DFT results

- Tl<sub>2</sub>BeSnTe<sub>4</sub> in I-42m: a photodiode's simulation (drift-diffusion, with HSE06's gap and AMSET on r2SCAN's bands) photodiode bandwidth 1.92 GHz, bandwidth-efficiency product 1.92 GHz, saturation current density 290.8 A/cm², quantum efficiency at 530 nm 100 %
- orthorhombic Cd<sub>2</sub>SnO<sub>4</sub>: a photodiode's simulation (drift-diffusion, with HSE06's gap and AMSET on r2SCAN's bands) photodiode bandwidth 17.22 GHz, bandwidth-efficiency product 17.22 GHz, saturation current density 1830.4 A/cm², quantum efficiency at 266 nm 100 %